DFT results

Calculations on BaAu2 (P6/mmm) with r2SCAN yield an intrinsic resistivity at 300 K of 18.7 micro-ohm cm.
Calculations on Rb6CdP (P3m1) with r2SCAN yield an intrinsic resistivity at 300 K of 8.0 micro-ohm cm.
With PBEsol, we obtain for Na3Ir4As4 (I-43m) an intrinsic resistivity at 300 K of 50.0 micro-ohm cm.
With r2SCAN, we obtain for Nb2InC MAX phase (P63/mmc) an intrinsic resistivity at 300 K of 24.3 micro-ohm cm.
Calculations on V2AlC MAX phase (under 6 GPa) with PBEsol yield an intrinsic resistivity at 300 K of 15.2 micro-ohm cm. Experiment gives V2AlC (211 MAX phase, P63/mmc) at ambient pressure a resistivity of 25 μΩ cm (300 K).
Calculations on AlB2-type NbB2 (P6/mmm) (uniaxial [0001] strain of +1%, laterally clamped) with r2SCAN yield an intrinsic resistivity at 300 K of 10.5 micro-ohm cm. When unstrained NbB2 (AlB2 type, P6/mmm) is measured, the resistivity is 32 μΩ cm (298 K).
Calculations on rock-salt TaC (Fm-3m) with PBEsol (remark: doubtful) yield an intrinsic resistivity at 300 K of 15.0 micro-ohm cm. As measured, it has a resistivity of 25 μΩ cm (cubic (A1)).
Calculations on TiMo2 (I4/mmm) with r2SCAN yield an intrinsic resistivity at 300 K of 9.8 micro-ohm cm.
Calculations on Ta3NbC4 (P4/mmm) with PBEsol yield an intrinsic resistivity at 300 K of 16.6 micro-ohm cm.
With r2SCAN, we obtain for hexagonal PtSn (-3.6% equibiaxial strain in (0001)) an intrinsic resistivity at 300 K of 9.6 micro-ohm cm.
With r2SCAN, we obtain for AlB2-type TiB2 an intrinsic resistivity at 300 K of 6.9 micro-ohm cm. As measured, it has a resistivity of 7 μΩ cm.
With PBEsol, we obtain for Ti2InC MAX phase (+1% equibiaxial strain in (0001)) an intrinsic resistivity at 300 K of 12.0 micro-ohm cm. When unstrained Ti2InC (P63/mmc) is measured, the resistivity is 20 μΩ cm (300 K).